## In2CuAgS4 in I-4, No. 82
DFT (r2SCAN) results
average Bader volume of Ag: 22.2 Å3
average Bader volume of Cu: 14.4 Å3
average Bader volume of In: 19.1 Å3
average Bader volume of S: 27.0 Å3

## amorphous AlN, Au on Al's site
hybrid DFT (HSE06) results
remark: this method failed its lab check in oxides; a learned potential made the glass
SD of the (+1/0) level above EV over sites: 0.16 eV
SD of the (0/-1) level above EV over sites: 0.30 eV
SD of the (-1/-2) level above EV over sites: 0.38 eV
SD of the (0/-2) level above EV over sites: 0.31 eV

## Sn3Co in I41/acd, No. 142
r2SCAN+DMFT at 600 K with a fixed double counting results
percentage of magnetic-ion-derived states at the poorer edge of the DMFT gap Eg, reported as 0 if Eg is zero or set by a wide band: 0.00 %

## ZnCuPtRh in F-43m, No. 216
DFT (r2SCAN) results
plasma frequency ωp: 6.07 eV
root-mean-square Fermi velocity: 5.19 ×10⁵ m/s
ρλ: 7.49 ×10⁻¹⁶ Ω m²